Simulation summary

Task: estimate the r2SCAN result for Pt3In2Sn2 (C2/m).
Answer: mean Bader basin volume (Pt) 22.0 Å³, mean Bader basin volume (In) 18.7 Å³ and mean Bader basin volume (Sn) 20.9 Å³

Task: estimate the r²SCAN+U result for Na2TlNpBr6 (No. 146).
Answer: volume 34.5 Å³ per atom

Q: What does r2SCAN give for LaGe (lanthanum monogermanide) (No. 63)?
A: The shear modulus is 41 GPa and the Young's modulus is 102 GPa.

Q: What does r2SCAN give for Bi2Ge3O9 (P63/m)?
A: The percent change of axes for 1 percent of volume (a) is 0.30 and the percent change of axes for 1 percent of volume (c) is 0.40.

Q: What does SevenNet-0 (machine-learned potential) give for MoRh6Sn (No. 123) ((001) in-plane biaxial strain of +2%)?
A: The volume is 15.3 Å³ per atom.

Task: estimate the vdW-DF-cx result for Mg6TeS5 (No. 6).
Answer: formation energy -1.42 eV per atom

Q: What does r²SCAN+rVV10 give for SeICl (No. 1)?
A: The mean Bader charge (Se) is 0.26 e, the mean Bader charge (I) is 0.17 e and the mean Bader charge (Cl) is -0.43 e.

Task: estimate the N12-SX result for LiCo2IO6 (No. 146).
Answer: calculated smallest direct gap 2.692 eV

Task: estimate the r²SCAN+U+rVV10 result for CsScVBr6 (P312).
Answer: electron mass (in the ab plane) 15 m_e and electron mass (along c) 33 m_e

Task: estimate the r2SCAN result for a Mn dopant on an Ir site (Mn_Ir) in NbIr (No. 123) (1-in-16 replacement).
Answer: density of states within about 0.4 eV of the Fermi level 0.746 states/eV per atom, spin polarisation near the Fermi level -2.70 %, net spin moment of the cell 3.222 μB and largest spin moment on one atom 3.763 μB

Q: What does MACE-MPA-0 (machine-learned potential) give for Fe3Zn (Pm-3m)?
A: The lowest optical phonon at the zone centre (negative if imaginary) is 161.1 cm⁻¹.

Q: What does r²SCAN+rVV10 give for C14H10FNO2 (No. 2)?
A: The electrons per atom (filled shells, C 2p) is 2.7, the band centre from the valence band top (filled shells, C 2p) is -5.38 eV, the electrons per atom (filled shells, H 1s) is 0.7, the band centre from the valence band top (filled shells, H 1s) is -6.26 eV, the electrons per atom (filled shells, O 2p) is 4.5 and the band centre from the valence band top (filled shells, O 2p) is -4.49 eV.

Q: What does HSE06 give for Pt2CoAl4 (P4/mmm)?
A: The net magnetic moment is 0.23 μB per atom.

Q: What does vdW-DF-cx give for CaMg2Bi2 (No. 164)?
A: The formation energy is -0.59 eV per atom.

Q: What does r2SCAN give for PrCo4B (P6/mmm)?
A: The nearest neighbours (Co–B) is 2.07 Å, the nearest neighbours (Co–Co) is 2.45 Å and the nearest neighbours (Pr–Co) is 2.94 Å.

Q: What does r²SCAN+U+rVV10 give for VBr3 (P-1)?
A: The nearest neighbours (V–Br) is 2.49 Å.